crystal & space group & method & result \\
\hline
Fe$_{2}$Si$_{2}$Y & I4/mmm, No. 139 & r2SCAN & relative change in cell parameter a (%) for a relative volume change of 1% 0.35; per cent change in c-axis length for a unit-cell volume change of 1 per cent 0.31 \\
Ga$_{3}$Pt$_{12}$Si & P4/mmm, No. 123 & r2SCAN & mean Bader basin volume V$_{Bader}$ of Pt 16.3 Å^3; mean Bader basin volume V$_{Bader}$ of Ga 10.3 Å^3; mean Bader basin volume V$_{Bader}$ of Si 10.3 Å^3 \\